{"compound": "La5Co2Te", "space_group": "I4/mcm", "method": "r2SCAN", "net magnetic moment [μB/formula unit]": 0.21}